Computed values

Ca3Al2O6 in I4/mmm, holes
functional: HSE06+SOC
S at carrier concentration 1e+18 cm⁻³ and T = 300 K: 546 μV K⁻¹
S at carrier concentration 1e+19 cm⁻³ and T = 300 K: 348 μV K⁻¹
S at carrier concentration 1e+20 cm⁻³ and T = 300 K: 152 μV K⁻¹
S at carrier concentration 1e+21 cm⁻³ and T = 300 K: 44 μV K⁻¹

CsBiO2 in #15, negative charge carriers (e⁻)
functional: HSE06+SOC
S at carrier concentration 1e+18 cm⁻³ and T = 300 K: -573 μV K⁻¹
S at carrier concentration 1e+19 cm⁻³ and T = 300 K: -376 μV K⁻¹
S at carrier concentration 1e+20 cm⁻³ and T = 300 K: -191 μV K⁻¹
S at carrier concentration 1e+21 cm⁻³ and T = 300 K: -58 μV K⁻¹

ordered In0.5Al0.5P in #115, negative charge carriers (e⁻)
functional: HSE06+SOC
S at carrier concentration 1e+18 cm⁻³ and T = 300 K: -414 μV K⁻¹
S at carrier concentration 1e+19 cm⁻³ and T = 300 K: -232 μV K⁻¹
S at carrier concentration 1e+20 cm⁻³ and T = 300 K: -108 μV K⁻¹
S at carrier concentration 1e+21 cm⁻³ and T = 300 K: -39 μV K⁻¹

W2NiB2 in Immm, electrons
functional: r2SCAN+SOC
remark: The undoped crystal's own electrons and holes change the coefficient by 10 μV/K or more up to 10²¹ per cm³ at 300 K, up to 10²¹ at 600 K and up to 10²¹ at 900 K, and the second set's often at heavier doping and lower temperature too. Those values, of which some even have their sign reversed, hang on the overlap, and on giving electrons and holes the same relaxation time. r2SCAN can close a real gap. HSE06 gives these bands no gap
S at carrier concentration 1e+18 cm⁻³ and T = 300 K: 3 μV K⁻¹
S at carrier concentration 1e+19 cm⁻³ and T = 300 K: 3 μV K⁻¹
S at carrier concentration 1e+20 cm⁻³ and T = 300 K: 2 μV K⁻¹
S at carrier concentration 1e+21 cm⁻³ and T = 300 K: -5 μV K⁻¹

GaGeO3 in P-31m, electrons
functional: HSE06+SOC
S at carrier concentration 1e+18 cm⁻³ and T = 300 K: -339 μV K⁻¹
S at carrier concentration 1e+19 cm⁻³ and T = 300 K: -157 μV K⁻¹
S at carrier concentration 1e+20 cm⁻³ and T = 300 K: -43 μV K⁻¹

CaGe3S4 in Cmcm, holes
functional: r2SCAN+SOC
remark: The undoped crystal's own electrons and holes change the coefficient by 10 μV/K or more up to 10¹⁸ per cm³ at 900 K, and the second set's often at heavier doping and lower temperature too. Those values hang on the gap, and on giving electrons and holes the same relaxation time. r2SCAN usually makes a gap too narrow. HSE06 gives these bands a gap of 1.10 eV
S at carrier concentration 1e+18 cm⁻³ and T = 300 K: 313 μV K⁻¹
S at carrier concentration 1e+19 cm⁻³ and T = 300 K: 132 μV K⁻¹
S at carrier concentration 1e+20 cm⁻³ and T = 300 K: 34 μV K⁻¹

ReO3-type ScF3, p-type conduction
functional: r2SCAN+SOC
S at carrier concentration 1e+18 cm⁻³ and T = 300 K: 823 μV K⁻¹
S at carrier concentration 1e+19 cm⁻³ and T = 300 K: 625 μV K⁻¹
S at carrier concentration 1e+20 cm⁻³ and T = 300 K: 427 μV K⁻¹
S at carrier concentration 1e+21 cm⁻³ and T = 300 K: 232 μV K⁻¹

Cs2ZrO3 in #63, p-type conduction
functional: r2SCAN+SOC
S at carrier concentration 1e+18 cm⁻³ and T = 300 K: 759 μV K⁻¹
S at carrier concentration 1e+19 cm⁻³ and T = 300 K: 561 μV K⁻¹
S at carrier concentration 1e+20 cm⁻³ and T = 300 K: 365 μV K⁻¹
S at carrier concentration 1e+21 cm⁻³ and T = 300 K: 182 μV K⁻¹

AgCuS in #62, p-type conduction
functional: r2SCAN+SOC
remark: The undoped crystal's own electrons and holes change the coefficient by 10 μV/K or more up to 10¹⁸ per cm³ at 600 K and up to 10¹⁹ at 900 K, and the second set's often at heavier doping and lower temperature too. Those values, of which some even have their sign reversed, hang on the gap, and on giving electrons and holes the same relaxation time. r2SCAN usually makes a gap too narrow
S at carrier concentration 1e+18 cm⁻³ and T = 300 K: 513 μV K⁻¹
S at carrier concentration 1e+19 cm⁻³ and T = 300 K: 318 μV K⁻¹
S at carrier concentration 1e+20 cm⁻³ and T = 300 K: 148 μV K⁻¹
S at carrier concentration 1e+21 cm⁻³ and T = 300 K: 65 μV K⁻¹

HgIn4As4Se in #160, p-type conduction
functional: r2SCAN+SOC
remark: The undoped crystal's own electrons and holes change the coefficient by 10 μV/K or more up to 10¹⁹ per cm³ at 300 K, up to 10¹⁹ at 600 K and up to 10²⁰ at 900 K, and the second set's often at heavier doping and lower temperature too. Those values, of which some even have their sign reversed, hang on the gap, and on giving electrons and holes the same relaxation time. r2SCAN can close a real gap
S at carrier concentration 1e+19 cm⁻³ and T = 300 K: 183 μV K⁻¹
S at carrier concentration 1e+20 cm⁻³ and T = 300 K: 84 μV K⁻¹
S at carrier concentration 1e+21 cm⁻³ and T = 300 K: 44 μV K⁻¹

Ag2HgSnTe3S in #8, p-type conduction
functional: HSE06+SOC
S at carrier concentration 1e+18 cm⁻³ and T = 300 K: 384 μV K⁻¹
S at carrier concentration 1e+19 cm⁻³ and T = 300 K: 205 μV K⁻¹
S at carrier concentration 1e+20 cm⁻³ and T = 300 K: 97 μV K⁻¹
S at carrier concentration 1e+21 cm⁻³ and T = 300 K: 57 μV K⁻¹

PbCN2 in #62, p-type conduction
functional: HSE06+SOC
S at carrier concentration 1e+18 cm⁻³ and T = 300 K: 674 μV K⁻¹
S at carrier concentration 1e+19 cm⁻³ and T = 300 K: 476 μV K⁻¹
S at carrier concentration 1e+20 cm⁻³ and T = 300 K: 280 μV K⁻¹
S at carrier concentration 1e+21 cm⁻³ and T = 300 K: 101 μV K⁻¹